Calculated properties

At the r2SCAN+rVV10 level, MoO2F2 (Cmcm) (at 600 K) shows a lattice thermal conductivity (b) of 3.2 W/(m K). At the DFT (r2SCAN) level, Na$_{4}$S$_{4}$Sn (#114) (temp. 300 K) shows a lattice thermal conductivity of 1.1 W/(m K), an isotopically pure lattice thermal conductivity of 1.1 W/(m K), a lattice thermal conductivity in 100 nm grains of 0.93 W/(m K), a lattice thermal diffusivity of 0.66 mm²/s, an isochoric heat capacity of 1.63 MJ/(m³ K) and a heat capacity weighted anharmonic linewidth percent of frequency of 4.2. According to DFT (r2SCAN), CaAlSiH (P3m1) (at 600 K) has a lattice thermal conductivity of 3.7 W/(m K), an isotopically pure lattice thermal conductivity of 3.8 W/(m K), a lattice thermal conductivity in 100 nm grains of 3.3 W/(m K), a lattice thermal diffusivity of 1.8 mm²/s and an isochoric heat capacity of 2.11 MJ/(m³ K). At the DFT (r2SCAN) level, Sc6IrO12 (R-3) (at 600 K) shows a lattice thermal conductivity of 3.5 W/(m K), an isotopically pure lattice thermal conductivity of 3.5 W/(m K), a lattice thermal conductivity in 100 nm grains of 2.9 W/(m K), a lattice thermal diffusivity of 1.0 mm²/s, an isochoric heat capacity of 3.39 MJ/(m³ K) and a heat capacity weighted anharmonic linewidth percent of frequency of 5.2. At the DFT (r2SCAN) level, MgO$_{6}$Ru$_{2}$ (#150) (temp. 300 K) shows a lattice thermal conductivity of 18 W/(m K), an isotopically pure lattice thermal conductivity of 19 W/(m K), a lattice thermal conductivity in 100 nm grains of 8.8 W/(m K), a lattice thermal diffusivity of 6.0 mm²/s, an isochoric heat capacity of 2.99 MJ/(m³ K) and a heat capacity weighted anharmonic linewidth percent of frequency of 0.95. According to r2SCAN+rVV10, CuO$_{3}$Se (#14) (temp. 600 K) has a lattice thermal conductivity of 2.4 W/(m K), an isotopically pure lattice thermal conductivity of 2.4 W/(m K), a lattice thermal conductivity in 100 nm grains of 2.0 W/(m K), a lattice thermal diffusivity of 0.83 mm²/s, an isochoric heat capacity of 2.86 MJ/(m³ K) and a heat capacity weighted anharmonic linewidth percent of frequency of 5.3. At the DFT (r2SCAN) level, AsCu$_{2}$Ge$_{2}$P$_{3}$ (#5) (temp. 300 K) (remark: metallic, and in good metals electrons carry most of the heat; the lattice part leaves out scattering by electrons, so may be too high) shows a lattice thermal conductivity (a) of 17 W/(m K), a lattice thermal conductivity (b) of 13 W/(m K) and a lattice thermal conductivity (c) of 16 W/(m K). According to DFT (r2SCAN), KPr(SeO4)2 (P2_1/c) (for T = 300 K) has a lattice thermal conductivity (a) of 0.70 W/(m K), a lattice thermal conductivity (b) of 1.3 W/(m K) and a lattice thermal conductivity (c) of 1.2 W/(m K). According to DFT (r2SCAN), ClHoO$_{3}$Te (#62) (temp. 600 K) has a lattice thermal conductivity (a) of 0.52 W/(m K), a lattice thermal conductivity (b) of 1.5 W/(m K) and a lattice thermal conductivity (c) of 0.95 W/(m K). According to DFT (r2SCAN), N$_{3}$Sc$_{2}$Y (#164) (temp. 600 K) has a lattice thermal conductivity of 7.5 W/(m K), an isotopically pure lattice thermal conductivity of 7.5 W/(m K), a lattice thermal conductivity in 100 nm grains of 5.8 W/(m K), a lattice thermal diffusivity of 2.4 mm²/s, an isochoric heat capacity of 3.12 MJ/(m³ K) and a heat capacity weighted anharmonic linewidth percent of frequency of 3.9. At the DFT (r2SCAN) level, Be$_{2}$SSe (#115) (temp. 600 K) shows a lattice thermal conductivity of 35 W/(m K), an isotopically pure lattice thermal conductivity of 40 W/(m K), a lattice thermal conductivity in 100 nm grains of 17 W/(m K), a lattice thermal diffusivity of 14 mm²/s, an isochoric heat capacity of 2.44 MJ/(m³ K) and a heat capacity weighted anharmonic linewidth percent of frequency of 0.86. At the DFT (r2SCAN) level, F$_{2}$O$_{3}$TeZn$_{2}$ (#62) (temp. 300 K) shows a lattice thermal conductivity of 2.6 W/(m K), an isotopically pure lattice thermal conductivity of 2.6 W/(m K), a lattice thermal conductivity in 100 nm grains of 2.1 W/(m K), a lattice thermal diffusivity of 0.94 mm²/s, an isochoric heat capacity of 2.75 MJ/(m³ K) and a heat capacity weighted anharmonic linewidth percent of frequency of 3.6. According to r2SCAN+rVV10, AsBa$_{4}$OSb (#107) (temp. 300 K) has a lattice thermal conductivity (a) of 0.94 W/(m K), a lattice thermal conductivity (b) of 0.94 W/(m K) and a lattice thermal conductivity (c) of 0.66 W/(m K). At the DFT (r2SCAN) level, BaO$_{4}$Sr$_{3}$ (#65) (temp. 300 K) shows a lattice thermal conductivity (a) of 4.1 W/(m K), a lattice thermal conductivity (b) of 3.9 W/(m K) and a lattice thermal conductivity (c) of 4.7 W/(m K). At the r2SCAN+rVV10 level, GeMg$_{2}$Se$_{4}$ (#121) (temp. 300 K) shows a lattice thermal conductivity (a) of 3.4 W/(m K), a lattice thermal conductivity (b) of 3.4 W/(m K) and a lattice thermal conductivity (c) of 5.1 W/(m K). At the r2SCAN+U level, Ba2CoNbO6 (I4/mmm) (at 300 K) shows a lattice thermal conductivity (a) of 4.3 W/(m K), a lattice thermal conductivity (b) of 4.3 W/(m K) and a lattice thermal conductivity (c) of 6.7 W/(m K). According to r2SCAN+rVV10, Br$_{4}$OsY$_{4}$ (#15) (temp. 300 K) has a lattice thermal conductivity of 1.7 W/(m K), an isotopically pure lattice thermal conductivity of 1.7 W/(m K), a lattice thermal conductivity in 100 nm grains of 1.3 W/(m K), a lattice thermal diffusivity of 1.2 mm²/s, an isochoric heat capacity of 1.41 MJ/(m³ K) and a heat capacity weighted anharmonic linewidth percent of frequency of 1.8. At the r2SCAN+U level, Ba$_{3}$Mn$_{2}$O$_{9}$Sc (#194) (temp. 300 K) shows a lattice thermal conductivity of 3.9 W/(m K), an isotopically pure lattice thermal conductivity of 3.9 W/(m K), a lattice thermal conductivity in 100 nm grains of 2.6 W/(m K), a lattice thermal diffusivity of 1.5 mm²/s, an isochoric heat capacity of 2.55 MJ/(m³ K) and a heat capacity weighted anharmonic linewidth percent of frequency of 2.0. According to DFT (r2SCAN), ilmenite-type O$_{3}$SnZn (temp. 600 K) has a lattice thermal conductivity of 3.4 W/(m K), an isotopically pure lattice thermal conductivity of 3.4 W/(m K), a lattice thermal conductivity in 100 nm grains of 2.7 W/(m K), a lattice thermal diffusivity of 1.0 mm²/s, an isochoric heat capacity of 3.39 MJ/(m³ K) and a heat capacity weighted anharmonic linewidth percent of frequency of 5.1. According to r2SCAN+rVV10, As$_{6}$Ca$_{8}$Sr (#148) (temp. 600 K) has a lattice thermal conductivity of 1.1 W/(m K), an isotopically pure lattice thermal conductivity of 1.1 W/(m K), a lattice thermal conductivity in 100 nm grains of 0.99 W/(m K), a lattice thermal diffusivity of 0.80 mm²/s, an isochoric heat capacity of 1.42 MJ/(m³ K) and a heat capacity weighted anharmonic linewidth percent of frequency of 5.8. According to DFT (r2SCAN), Fe$_{2}$RbS$_{3}$ (#63) (temp. 300 K) has a lattice thermal conductivity of 1.6 W/(m K), an isotopically pure lattice thermal conductivity of 1.6 W/(m K), a lattice thermal conductivity in 100 nm grains of 1.3 W/(m K), a lattice thermal diffusivity of 1.0 mm²/s, an isochoric heat capacity of 1.55 MJ/(m³ K) and a heat capacity weighted anharmonic linewidth percent of frequency of 2.9. According to DFT (r2SCAN), chalcopyrite AgGaS$_{2}$ (#122) (temp. 300 K) has a lattice thermal conductivity of 1.0 W/(m K), an isotopically pure lattice thermal conductivity of 1.1 W/(m K), a lattice thermal conductivity in 100 nm grains of 0.80 W/(m K), a lattice thermal diffusivity of 0.60 mm²/s, an isochoric heat capacity of 1.75 MJ/(m³ K) and a heat capacity weighted anharmonic linewidth percent of frequency of 3.6. When AgGaS2 (I-42d) is measured, the thermal conductivity is 1.4 W/(m K) (chalcopyrite). At the DFT (r2SCAN) level, CaTi2O5 (Pbam) (at 300 K) shows a lattice thermal conductivity of 3.4 W/(m K), an isotopically pure lattice thermal conductivity of 3.4 W/(m K), a lattice thermal conductivity in 100 nm grains of 2.9 W/(m K), a lattice thermal diffusivity of 1.3 mm²/s, an isochoric heat capacity of 2.64 MJ/(m³ K) and a heat capacity weighted anharmonic linewidth percent of frequency of 3.4. According to DFT (r2SCAN), GaMgO$_{4}$Rh (#91) (temp. 600 K) has a lattice thermal conductivity of 13 W/(m K), an isotopically pure lattice thermal conductivity of 13 W/(m K), a lattice thermal conductivity in 100 nm grains of 6.9 W/(m K), a lattice thermal diffusivity of 3.8 mm²/s, an isochoric heat capacity of 3.54 MJ/(m³ K) and a heat capacity weighted anharmonic linewidth percent of frequency of 2.0.